Simulation summary

| Formula | Space group | Functional | Result |
|---|---|---|---|
| LiAlPb₂O₆ | R3 | SevenNet-l3i5 (machine-learned potential) | unit-cell volume (hexagonal axes) 358.1 Å³; number of formula units Z 3 |
| HfSiO4 | I41/amd | r²SCAN | unit cell volume (24 atoms) 256.4 Å³ |
| Al₂AsN | P4/mmm | PET-MAD-S 1.6 (machine-learned potential) | volume of the unit cell 54.34 Å³; number of formula units Z 1 |
| Na₃LiZn₂Ge₂Se₈ | P1 | PBEsol | unit cell volume (16 atoms) 416.6 Å³; volume per atom 26.04 Å³ |
| Mn2O2(SeO3) | P-1 | r2SCAN+U+rVV10 | unit cell volume 201.8 Å³; number of formula units Z 2 |
| InGaAl₂S₆ | R3 | PBE | unit cell volume (hexagonal axes, 30 atoms) 573.1 Å³; volume per atom 19.10 Å³ |
| GeBi3O7 | C2221 | SevenNet-l3i5 (machine-learned potential) | unit-cell volume 620.8 Å³; number of formula units Z 4 |
| WC-type MoP | - | PET-OMAD-S (machine-learned potential) | conventional cell volume 28.15 Å³; number of atoms in the cell 2 |
| Ba₃SrTaNbO₉ | P3m1 | HSE06 | unit cell volume (15 atoms) 234.3 Å³ |
| NaLiCa6N2 | P-6m2 | PBEsol | volume of the unit cell 280.5 Å³; number of atoms in the cell 10 |
| Ba₇W₄O₁₉ | C2/m | r2SCANh | conventional cell volume (60 atoms) 886.8 Å³ |
| Pt₂AgGa | P4/mmm | mBEEF | volume of the conventional unit cell 60.24 Å³; number of atoms in the cell 4 |
| TlIF₆ | R3̄m | r²SCAN | unit cell volume (hexagonal axes) 434.4 Å³; number of atoms in the cell 24 |
| Na₂ReMoO₆ | R3̄ | PBEsol | conventional cell volume (hexagonal axes, Z = 3) 343.8 Å³ |
| BaWO4 | Cmcm | r²SCAN | volume of the conventional unit cell 341.4 Å³; number of atoms in the cell 24 |
| Na2VO(P2O7) | P4bm | r2SCAN+U | volume of the unit cell 332.3 Å³; number of atoms in the cell 26 |
| Al₂RuCu | Fm3̄m | r2SCAN+rVV10 | cell volume 207.7 Å³; number of atoms in the cell 16 |
| Cu₂TeS₂ | C2/m | r2SCAN+rVV10 | cell volume V (10 atoms) 180.1 Å³ |
| Sc4SeS3Cl4 | Fmm2 | PET-OMat-S+D3(BJ) (machine-learned potential) | unit cell volume (48 atoms) 1107 Å³ |
| Ti4Fe | I4/m | vdW-DF-cx | unit cell volume 150.1 Å³; number of atoms in the cell 10 |
| AgCuSe | Cmcm | r²SCAN | unit cell volume (12 atoms) 251.3 Å³ |
| half-Heusler LiMgBi | F4̄3m | r²SCAN | volume of the conventional unit cell (12 atoms) 311.2 Å³ |
| LiGaSiO₄ | C2/m | PBEsol | unit cell volume 264.7 Å³; number of atoms in the cell 28; volume per atom 9.454 Å³ |
| GePb₄C | Cm | r²SCAN | unit cell volume (12 atoms) 360.6 Å³ |